When CoRh$_2$Pt$_6$ (C2/m, no. 12) is calculated with DFT-r2SCAN, the N(E$_F$) with SOC is 1.00 per eV per atom and the cohesive energy E$_c$ including the spin-orbit interaction is 5.16 eV per atom.

We ran DFT-r2SCAN on Hf2FeNi9 (P4/mmm) and found that its N(E$_F$) with SOC is 0.31 per eV per atom and its cohesive energy E$_c$ including the spin-orbit interaction is 5.15 eV per atom.

When In$_6$GaBi$_2$ (Amm2, no. 38) is calculated with r²SCAN+rVV10, the N(E$_F$) with SOC is 0.44 per eV per atom.

When Sr$_3$Au$_{11}$ (Immm, no. 71) is calculated with DFT-r2SCAN, the N(E$_F$) with SOC is 0.25 per eV per atom.

When Cs$_2$ThPuS$_4$ (P2/m, no. 10) is calculated with r²SCAN+rVV10, the N(E$_F$) with SOC is 0.66 per eV per atom.

We ran DFT-r2SCAN on RhGaSn3 (C2/m) and found that its N(E$_F$) with SOC is 0.34 per eV per atom.

We ran DFT-r2SCAN on YIrGa (Pnma, no. 62) and found that its N(E$_F$) with SOC is 0.55 per eV per atom.

When rhombohedral Ag₈AuTe₆ (R3̄) is calculated with r²SCAN+rVV10, the N(E$_F$) with SOC is 0.37 per eV per atom.